Calculated properties

| Compound | Space group | Functional | Result |
|---|---|---|---|
| La2TiFeO6 | P4/mmm | DFT (PBE) | volume of the unit cell 122.0 Å³; number of atoms in the cell 10; volume per atom 12.20 Å³ |
| MoW3Si4Ge4 | Immm | PET-OMat-S (machine-learned potential) | conventional cell volume 348.3 Å³; number of formula units Z 2 |
| Na3Ba2CaSb2Bi | Amm2 | r2SCAN meta-GGA | unit cell volume (Z = 2) 605.2 Å³ |
| Rb2AsS3 | C2/m | r2SCAN+rVV10 | unit-cell volume (24 atoms) 802.3 Å³ |
| tungsten(IV) sulfide (WS2) | P63/mmc | PBE+D3(BJ) | unit cell volume (Z = 2) 104.5 Å³; volume per atom 17.41 Å³ |
| Cd10S2Te3Se5 | Pm | r2SCAN meta-GGA | cell volume V 599.6 Å³; number of atoms in the cell 20 |
| calcium metagermanate (CaGeO3) | I41/a | r2SCANh | unit-cell volume 1923 Å³; number of atoms in the cell 160 |
| AlNbRu2Co2 | Imm2 | r2SCAN meta-GGA | volume of the unit cell (12 atoms) 162.2 Å³ |
| CaZrFe2Si2C | Cm | r2SCAN meta-GGA | cell volume V (Z = 2) 207.1 Å³; volume per atom 14.79 Å³ |
| KPb2 | Fd-3m | SevenNet-0 (machine-learned potential) | unit cell volume 888.3 Å³; number of atoms in the cell 24 |
| Mg3ZrRh4 | P4/mmm | DFT-LDA | unit cell volume 118.6 Å³; number of formula units Z 1; volume per atom 14.83 Å³ |
| CdGaSbS | Pmn21 | r2SCAN meta-GGA | unit cell volume 216.4 Å³; number of formula units Z 2; volume per atom 27.05 Å³ |
| Fr2BaCl4 | I4/mmm | rMS-RPBEl | volume of the conventional unit cell (Z = 2) 696.5 Å³; volume per atom 49.75 Å³ |
| L10 FePt | P4/mmm | PET-OMat-S (machine-learned potential) | volume of the unit cell (2 atoms) 26.01 Å³ |
| TiNbMo2N4 | P-3m1 | r2SCAN meta-GGA | conventional cell volume (16 atoms) 161.5 Å³; volume per atom 10.09 Å³ |
| GaAlBNAs2 | Cm | DFT (PBEsol) | unit cell volume 377.4 Å³; number of formula units Z 4 |
| Sc3S2 | R-3m | r2SCAN meta-GGA | unit cell volume (hexagonal axes, 15 atoms) 293.2 Å³ |
| Pt4S3Se3Te2 | Cm | rev-vdW-DF2 | unit cell volume (24 atoms) 495.1 Å³; volume per atom 20.63 Å³ |
| NbAl5 | P6322 | DFT (PBEsol) | conventional cell volume 192.6 Å³; number of atoms in the cell 12; volume per atom 16.05 Å³ |
| SnAsTe3 | R3m | optB88-vdW | cell volume (hexagonal axes) 458.1 Å³; number of formula units Z 3 |
| Ba2LaCu3O6 | P4/mmm | MACE-MPA-0 (machine-learned potential) | unit-cell volume 190.6 Å³; number of atoms in the cell 12 |
| Zn2SSe | R3m | r2SCAN meta-GGA | unit cell volume (hexagonal axes) 253.4 Å³; number of formula units Z 3; volume per atom 21.12 Å³ |
| LaMgFeSnO6 | Pc | r2SCAN+U | unit cell volume 236.8 Å³; number of formula units Z 2; volume per atom 11.84 Å³ |
| nickel sulphide (NiS) | Fm-3m | DFT-LDA | volume of the conventional unit cell (Z = 4) 97.41 Å³ |
| KLi2F3 | I4/mmm | DFT (PBEsol) | unit cell volume (Z = 2) 137.4 Å³ |
| Zn2SnO4 | Pbam | PET-MAD-S 1.6+D3(BJ) (machine-learned potential) | unit cell volume 160.1 Å³; number of atoms in the cell 14; volume per atom 11.44 Å³ |
| PbSi2C2Sn | P3m1 | PET-MAD-S 1.6 (machine-learned potential) | unit cell volume (6 atoms) 100.8 Å³ |
| B4AsP3 | P-43m | r2SCAN meta-GGA | unit cell volume (8 atoms) 97.00 Å³ |
| Fe7Co | Cmmm | MACE-MPA-0 (machine-learned potential) | volume of the unit cell (16 atoms) 189.2 Å³ |
| InGa4BN6 | P3m1 | GFN1-xTB (tight binding) | unit cell volume (12 atoms) 146.3 Å³; volume per atom 12.19 Å³ |
| KCuC2 | P42/mmc | r2SCAN meta-GGA | volume of the unit cell (Z = 2) 180.2 Å³; volume per atom 22.53 Å³ |
| Y6IrS12 | R-3 | MACE-MPA-0 (machine-learned potential) | volume of the conventional unit cell (hexagonal axes, 57 atoms) 1310 Å³; volume per atom 22.97 Å³ |